DFT results

ScB2C2 [Pbam] / DFT (r2SCAN) / density 3.26 g/cm³ / energy above competing phases 4 meV/atom / cohesive energy 6.87 eV/atom / states at Fermi level 0.18 per eV per atom; vs experiment: density = 3.35 g/cm³ (from unit cell)
Rb2Zn(CO3)2 [R-3m] / DFT (r2SCAN) / density 4.10 g/cm³ / energy above competing phases 35 meV/atom / cohesive energy 4.91 eV/atom
NaF2 [C2/m, no. 12] / r²SCAN+rVV10 / density 2.61 g/cm³ / cohesive energy 2.97 eV/atom
Rb4BeP2 [R-3m, no. 166] / DFT (r2SCAN) / density 2.70 g/cm³ / cohesive energy 2.42 eV/atom